When La2Ni4IrGe3 (space group P-4m2, tetragonal) is calculated with r2SCAN, the resistivity × MFP, worst axis is 39.5 ×10⁻¹⁶ Ω m² and the transport spin polarization Pt is 24 %. When Y2AgGe3 (space group Fmmm, orthorhombic) is calculated with r2SCAN, the reflectivity for light of wavelength 450 nm is 51 %, the reflectivity for light of wavelength 550 nm is 54 %, the reflectivity for light of wavelength 633 nm is 53 % and the reflectivity for light of wavelength 650 nm is 52 %.